When SiO2 of TON topology incorporating 9 CF2 bridging units is calculated with r²SCAN-D4, the bulk modulus B is 49.7 GPa and the E_bind(H2O) is 31.5 kJ mol⁻¹.